HSE06 run on scheelite WSrO4(001) surface, terminated by 2 O over SrW, from the bulk band edges finished: E_vac − E_VBM = 8.4 eV
r2SCAN run on AlNa3H6(10-1) surface in P21/c, no. 14, terminated by H over H, H and Na3Al, from the bulk band edges finished: E_vac − E_VBM = 5.4 eV
r2SCAN run on Zr13Mg4O30(2-21) surface in P-1, no. 2 finished: E_vac − E_VBM = 6.8 eV
PBEsol run on CsLuTe2 in P63/mmc, (11-20) surface, 8.8 Å film finished: E_vac − E_VBM = 4.3 eV
r2SCAN run on MgInBr3 in Pnma, (001) surface, 22.7 Å film finished: E_vac − E_VBM = 5.9 eV
r2SCAN+U run on CoAgPO4(001) surface in P-1, no. 2, terminated by O over P, from the bulk band edges finished: E_vac − E_VBM = 6.5 eV
HSE06 run on Ti2La2SiO9(100) surface in C2/m, no. 12, terminated by O over La, from the bulk band edges finished: E_vac − E_VBM = 7.2 eV
r2SCAN+rVV10 run on WK2Se4(001) surface in Pnma, no. 62 finished: E_vac − E_VBM = 4.9 eV
r2SCAN run on MgGa2GeN4 in I-42m, (102) surface finished: E_vac − E_VBM = 5.3 eV
r2SCAN run on β-TaBiO4(010) surface finished: E_vac − E_VBM = 5.8 eV
r2SCAN run on Zn4RhSc(111) surface in F-43m, no. 216, terminated by 3 Zn over Rh, from the bulk band edges finished: E_vac − E_VBM = 4.1 eV
HSE06 run on SrZnTeO5 in C2/c, (110) surface, ending in SrO over Zn, from the bulk band edges finished: E_vac − E_VBM = 6.8 eV
r2SCAN run on NaH in Fm-3m, (001) surface, 11.9 Å film finished: E_vac − E_VBM = 4.4 eV
WC run on TlBa2PCl2(11-20) surface in P-6m2, no. 187, 4.4 Å film finished: E_vac − E_VBM = 3.0 eV
r2SCAN+rVV10 run on C30H28CuN8O6S2(010) surface in P-1, no. 2, terminated by S over H, from the bulk band edges finished: E_vac − E_VBM = 5.9 eV
HSE06 run on YSbF8(001) surface in P21/m, no. 11, terminated by half a layer of F over half a layer of F and Sb, from the bulk band edges finished: E_vac − E_VBM = 11.2 eV